Computed values

Ti2PtC in R-3m by r2SCAN meta-GGA => plasma frequency ω_p 4.17 eV, v_F,rms 3.87 ×10⁵ m/s, ρ_0λ product 11.5 ×10⁻¹⁶ Ω m², min. plasma freq. 2.15 eV, ħω_p (max) 4.88 eV, resistivity scaling figure of merit ρλ for the best axis 8.59 ×10⁻¹⁶ Ω m²
Cs2SnSbF in R3m by HSE06 hybrid DFT => theoretical electronic band gap 1.4 eV
InB4P4Sb in Imm2 by r2SCAN meta-GGA => formation energy from the elements 0.0 eV atom⁻¹
Ce(AsO4)F in Pnma, hole carriers by r2SCAN + SOC => maximum PF/τ at 300 K 6.2 ×10¹⁰ W/(m K² s), maximum PF/τ at 600 K 10 ×10¹⁰ W/(m K² s)
LaYMn2Co2P4 in C222 by MACE-MPA-0 (machine-learned potential) => average volume per atom 15 A^3/atom
SnWO4(010) (Pnna)/Si(110) (Fd-3m) stack by r2SCAN+rVV10 with HSE06 band edges => ΔE_v (SnWO4 relative to Si) -0.274 eV, ΔE_c (SnWO4 relative to Si) 0.388 eV
Sr3BiFe2O9 in P-3m1 by HSE06 hybrid DFT => theoretical electronic band gap 0.0 eV
non-crystalline HfO2-Lu2O3-Al2O3 (23 mol% Lu2O3 and 8.6 mol% Al2O3, balance HfO2) by r2SCAN with HSE06's shift (remark: a learned potential made the glass) => theoretical Tauc bandgap E_g 5.507 eV, n at 633 nm 2.001